Simulation summary

According to DFT-r2SCAN, Ga<sub>3</sub>NiY [I-4m2] has a conventional cell volume (10 atoms) of 170.5 Å³. At the revTPSS level, B1 beryllium monoxide shows a volume of the unit cell (8 atoms) of 48.27 Å³. At the DFT-r2SCAN level, VCr<sub>2</sub>InK<sub>2</sub>S<sub>8</sub> [C2/m] shows a unit cell volume (Z = 2) of 666.4 Å³. According to DFT-r2SCAN, VNb<sub>3</sub>O<sub>8</sub> [Cm] has a volume of the conventional unit cell of 316.8 Å³ and a number of atoms in the cell of 24. According to DFT-PBEsol, tin monocarbide [P6<sub>3</sub>mc] has a cell volume (Z = 8) of 255.0 Å³. At the r2SCAN+U level, CuEuLaO<sub>4</sub> [I4mm] shows a cell volume (14 atoms) of 191.0 Å³. At the DFT-HSE06 level, AlZn<sub>2</sub>AgTe<sub>4</sub> [I-4] shows a volume of the conventional unit cell (Z = 2) of 478.1 Å³ and a volume per atom of 29.88 Å³. According to rev-vdW-DF2, hexagonal boron nitride has a volume of the unit cell of 35.95 Å³, a number of atoms in the cell of 4 and a volume per atom of 8.987 Å³. At the PET-OMat-S+D3(BJ) (machine-learned potential) level, AlFeRuTa [F-43m] shows a volume of the conventional unit cell of 216.6 Å³, a number of atoms in the cell of 16 and a volume per atom of 13.54 Å³. At the DFT-HSE06 level, Nb<sub>6</sub>TiC<sub>2</sub>N<sub>5</sub> [Imm2] shows a cell volume of 294.4 Å³ and a number of atoms in the cell of 28. According to MACE-MPA-0 (machine-learned potential), CoRuSc<sub>4</sub> [P4/mmm] has a unit cell volume (Z = 1) of 117.6 Å³. At the r2SCAN+rVV10 level, ordered CdTe<sub>0.25</sub>Se<sub>0.75</sub> [I-42m] shows a unit cell volume (16 atoms) of 477.6 Å³ and a volume per atom of 29.85 Å³.